According to PBEsol+DMFT, Zr$_2$NbC$_2$ (zirconium niobium carbide) (space group C2/c) has a largest paramagnetic-state d-shell local moment at long times of 0.083 μ_B, a largest instantaneous d-electron local moment of 1.667 μ_B and a quasiparticle mass enhancement of 1.028.
According to r²SCAN, Ho$_3$NbO$_7$ (holmium niobium oxide) (space group P$\bar{1}$) has an electron band mass of 2.30 mₑ.